Calculated properties

With DFT (r2SCAN), we obtain for the Mg-Au-Bi compound Mg<sub>4</sub>AuBi (P4/mmm) a minimum magnesium–gold bond distance d<sub>min</sub> of 2.76 Å and a minimum magnesium–bismuth bond distance d<sub>min</sub> of 3.01 Å.

With HSEsol, we obtain for the potassium lithium phosphide K<sub>2</sub>LiP (R3m) a lowest zone-centre optic mode frequency (negative when imaginary) of 115.1 1/cm.

With DFT (r2SCAN), we obtain for the Ta-Nb-W-Mo compound TaNb<sub>2</sub>W<sub>3</sub>Mo<sub>6</sub> (Immm) an interband imaginary permittivity ε″ at 3 eV of 23 and an interband imaginary permittivity ε″ at 5 eV of 22.

With G0W0 with spin-orbit coupling, we obtain for CsK2YNb2O8 (P3m1) a calculated energy gap of 6.75 eV.

With DFT (r2SCAN), we obtain for ordered Ta<sub>0.5</sub>Nb<sub>1.5</sub>Ni (Fmm2) a 44 component of the elastic stiffness tensor in Voigt notation of 62.0 GPa, a 55 component of the elastic stiffness tensor in Voigt notation of 78.2 GPa and a 66 component of the elastic stiffness tensor in Voigt notation of 75.1 GPa.

Calculations on LaYPd4Ge2 (P-6m2) with DFT (r2SCAN) yield a ρλ along the worst axis of 19.8 ×10⁻¹⁶ Ω m².

With DFT (r2SCAN), we obtain for chalcopyrite CuAlSe<sub>2</sub> (I-42d) (calculated at 300 K) a 50% quantile of the κ<sub>L</sub>-weighted phonon frequency distribution of 31 1/cm and a 90% quantile of the κ<sub>L</sub>-weighted phonon frequency distribution of 72 1/cm.

Calculations on C<sub>14</sub>H<sub>18</sub>ClNO<sub>2</sub> (P-1) with r²SCAN+rVV10 shifted to the HSE06 gap yield a direct absorption onset at α = 1 μm⁻¹ of 4.98 eV, a calculated onset energy in excess of the band gap E<sub>g</sub> of 0.26 eV, a direct absorption onset at α = 10 μm⁻¹ of 5.36 eV, an absorption coefficient at 589 nm from direct transitions of 0.00 per μm and an ideal solar conversion efficiency of a 0.5 micron thick PV cell without phonon-assisted absorption of 0.0 %.

Calculations on RbNa<sub>2</sub>SbO<sub>4</sub> (I-42m) ((001) in-plane biaxial strain of +1%) with DFT (PBEsol) yield a lowest zone-centre optic mode frequency (negative when imaginary) of 97.07 1/cm, an ε<sub>∞</sub> (isotropic average) of 2.914, a polarization-averaged long-wavelength refractive index of 1.707 and a signed birefringence (n<sub>ε</sub> − n<sub>ω</sub>) of 0.019.

Calculations on the palladium selenide Pd<sub>3</sub>Se<sub>2</sub> (R32) with DFT (r2SCAN) yield a volume of 18.9 Å³/atom.

Calculations on the Zr-Cd compound Zr<sub>4</sub>Cd (I4/mmm) with DFT (PBEsol) yield a lowest zone-centre optic mode frequency (negative when imaginary) of 70.04 1/cm, a 300 K lattice-scattering resistivity in the basal plane of 49.50 micro-ohm cm, a phonon resistivity ρ<sub>ph</sub> parallel to c at T = 300 K of 76.20 micro-ohm cm, an electron-phonon coupling strength λ of 0.687 and a 300 K electron mean free path of 2.845 nm.

With DFT (r2SCAN), we obtain for the Mg-Ir-Ag compound Mg<sub>2</sub>IrAg<sub>2</sub> (I4/mmm) a mean ε2 over 800–2500 nm (interband only, no Drude term) of 27.

Calculations on the Mo-Ru compound MoRu (P-3m1) with MS-PBEl yield a density of states within about 0.2 eV of the Fermi energy of 1.005 states/eV per atom.

With r²SCAN+rVV10 shifted to the HSE06 gap, we obtain for BaGeS<sub>2</sub> (P2<sub>1</sub>/c) a refractive index n (λ → ∞) of 2.49, an electronic contribution to the dielectric constant of 6.20, a RI at 589 nm of 2.70, a long-wavelength refractive-index anisotropy of 0.099, a Δn(589 nm) of 0.109 and a direct absorption onset at α = 1 μm⁻¹ of 2.71 eV.

Calculations on the Ti-W compound Ti<sub>3</sub>W (Fm-3m) with DFT (r2SCAN) yield an enthalpy of formation of 0.06 eV per atom.

With r²SCAN+rVV10, we obtain for C<sub>12</sub>H<sub>13</sub>ClO (Cc) an energy above the hull (EAH) of 256 meV atom⁻¹, a cohesion energy of 4.75 eV per atom and a crystallographic density D<sub>x</sub> of 1.30 g cm⁻³.